compound & space group & method & result \\
\hline
Sc$_2$Ni$_3$Zn$_4$ & No. 69 & r2SCAN meta-GGA & Im ε$_{inter}$ at ħω = 0.5 eV 98; Im ε$_{inter}$ at ħω = 0.75 eV 53; Im ε$_{inter}$ at ħω = 1 eV 38; Im ε$_{inter}$ at ħω = 1.25 eV 42; Im ε$_{inter}$ at ħω = 1.5 eV 33; Im ε$_{inter}$ at ħω = 2 eV 21 \\
Ta3V3Ir2 & R32 & r2SCAN meta-GGA & Im ε$_{inter}$ at ħω = 3 eV 17; Im ε$_{inter}$ at ħω = 5 eV 13 \\
Ni4PdAlP & P4/mmm & r2SCAN meta-GGA & Im ε$_{inter}$ at ħω = 3 eV 13; Im ε$_{inter}$ at ħω = 5 eV 5.4 \\
LiLa$_2$Ge$_4$Si$_2$ & No. 65 & r2SCAN meta-GGA & Im ε$_{inter}$ at ħω = 3 eV 13; Im ε$_{inter}$ at ħω = 5 eV 7.7 \\
Bf-titanium monoboride & - & r2SCAN meta-GGA & Im ε$_{inter}$ at ħω = 0.5 eV 10; Im ε$_{inter}$ at ħω = 0.75 eV 12; Im ε$_{inter}$ at ħω = 1 eV 15; Im ε$_{inter}$ at ħω = 1.25 eV 15; Im ε$_{inter}$ at ħω = 1.5 eV 18; Im ε$_{inter}$ at ħω = 2 eV 15 \\
ScNi$_{12}$B$_6$ & No. 166 & r2SCAN meta-GGA & Im ε$_{inter}$ at ħω = 3 eV 10; Im ε$_{inter}$ at ħω = 5 eV 8.8 \\
Y$_5$GaS$_5$ & No. 12 & r2SCAN meta-GGA & Im ε$_{inter}$ at ħω = 0.5 eV 19; Im ε$_{inter}$ at ħω = 0.75 eV 13; Im ε$_{inter}$ at ħω = 1 eV 11; Im ε$_{inter}$ at ħω = 1.25 eV 8.6; Im ε$_{inter}$ at ħω = 1.5 eV 7.2; Im ε$_{inter}$ at ħω = 2 eV 4.6 \\
Sr$_2$Zn$_3$GaGe$_4$ & No. 115 & r2SCAN meta-GGA & Im ε$_{inter}$ at ħω = 3 eV 20; Im ε$_{inter}$ at ħω = 5 eV 6.9 \\
Ag$_9$Zn$_2$Ga & No. 123 & r2SCAN meta-GGA & Im ε$_{inter}$ at ħω = 0.5 eV 91; Im ε$_{inter}$ at ħω = 0.75 eV 34; Im ε$_{inter}$ at ħω = 1 eV 17; Im ε$_{inter}$ at ħω = 1.25 eV 11; Im ε$_{inter}$ at ħω = 1.5 eV 9.0; Im ε$_{inter}$ at ħω = 2 eV 6.1 \\
Mg$_2$AgAu$_5$ & No. 55 & r2SCAN meta-GGA & Im ε$_{inter}$ at ħω = 0.5 eV 79; Im ε$_{inter}$ at ħω = 0.75 eV 29; Im ε$_{inter}$ at ħω = 1 eV 16; Im ε$_{inter}$ at ħω = 1.25 eV 7.7; Im ε$_{inter}$ at ħω = 1.5 eV 5.1; Im ε$_{inter}$ at ħω = 2 eV 6.6 \\
Y2Ni3Ge2 & C2/m & r2SCAN meta-GGA & Im ε$_{inter}$ at ħω = 3 eV 11; Im ε$_{inter}$ at ħω = 5 eV 7.7 \\
TiPt$_7$Ge$_2$ & No. 139 & r2SCAN meta-GGA & Im ε$_{inter}$ at ħω = 3 eV 23; Im ε$_{inter}$ at ħω = 5 eV 8.1 \\